## BaSrMg4 [F-43m]
r2SCAN meta-GGA results
energy above hull: 8 meV/atom
cohesive energy: 1.87 eV/atom
states at Fermi level: 0.97 per eV per atom
unenhanced Sommerfeld coefficient: 13.68 mJ/(mol K²)
density: 2.72 g/cm³